Simulation summary

Interstitial H in strontium indate (Pnma) was studied in HSE06, where its donor level (+/0) above Ev equals 3.46 eV and its donor level (+/0) below Ec equals 0.02 eV.

Within HSE06, a Ca-on-Hf antisite defect in HfCa6O8 (Fm-3m) (remark: further charges may be stable) is found to have a double acceptor level (-/2-) above Ev of 1.46 eV and a double acceptor level (-/2-) below Ec of 4.39 eV.

Within DD-RSH-CAM, a Li substitutional on Mg in MgBaO2 (P4/nmm) (remark: further charges may be stable) is found to have an acceptor level (0/-) above Ev of 1.76 eV and an acceptor level (0/-) below Ec of 3.90 eV.

Within DD-RSH-CAM, a N-on-In antisite defect in ordered In0.125Ga0.875N (Cm) is found to have a double donor level (2+/+) above Ev of 1.06 eV, a double donor level (2+/+) below Ec of 2.01 eV, a donor level (+/0) above Ev of 2.21 eV and a donor level (+/0) below Ec of 0.86 eV.

Ba vacancy in Ba4TiSb4 (P42/nmc) was studied in HSE06 (remark: further charges may be stable), where its transition level (2+/-) above Ev equals 0.15 eV, its transition level (2+/-) below Ec equals 0.94 eV, its double acceptor level (-/2-) above Ev equals 0.36 eV and its double acceptor level (-/2-) below Ec equals 0.72 eV.

Within r2SCAN with HSE06 band edges, a C substitutional on O in wurtzite beryllia is found to have a donor level (+/0) above Ev of 3.12 eV, a donor level (+/0) below Ec of 6.46 eV, an acceptor level (0/-) above Ev of 4.36 eV, an acceptor level (0/-) below Ec of 5.22 eV, a double acceptor level (-/2-) above Ev of 5.15 eV and a double acceptor level (-/2-) below Ec of 4.43 eV.

A S self-interstitial in delta-germanium(IV) sulfide (I41/acd) was studied in HSE06, where its transition level (2+/0) above Ev equals 0.55 eV, its transition level (2+/0) below Ec equals 2.80 eV, its transition level (0/2-) above Ev equals 3.24 eV and its transition level (0/2-) below Ec equals 0.12 eV.

Within DD-RSH-CAM, a Te-on-Ge antisite defect in Ge3TeSe2 (P3m1) (1b position, fractional coordinates 1/3, 2/3, 0.32) (remark: further charges may be stable) is found to have a transition level (2+/0) above Ev of 0.28 eV and a transition level (2+/0) below Ec of 0.27 eV.

Within r2SCAN with HSE06 band edges, a missing Sb atom in IrSb2 (P21/c) (4e site (0.35, 0.13, 0.62)) (remark: further charges may be stable) is found to have an acceptor level (0/-) above Ev of 0.40 eV, an acceptor level (0/-) below Ec of 0.36 eV, a double acceptor level (-/2-) above Ev of 0.60 eV and a double acceptor level (-/2-) below Ec of 0.16 eV.

A Si substitutional on Ga in GaIn2BiS6 (P21/m) was studied in r2SCAN+rVV10 with HSE06 band edges (remark: further charges may be stable), where its transition level (+/-) above Ev equals 2.56 eV and its transition level (+/-) below Ec equals 0.16 eV.

Within r2SCAN with HSE06 band edges, P on Si's site in α-SrSiO3 (C2/c) (site 4e at 0 0.83 0.25) is found to have a transition level (+/-) above Ev of 4.85 eV and a transition level (+/-) below Ec of 1.57 eV.

Within r2SCAN with HSE06 band edges, a Ni substitutional on Zn in Zn3CaO4 (Cm) (Wyck. 2a, frac. coords. 0.24 0 0.89) (remark: further charges may be stable) is found to have a donor level (+/0) above Ev of 1.60 eV and a donor level (+/0) below Ec of 1.42 eV.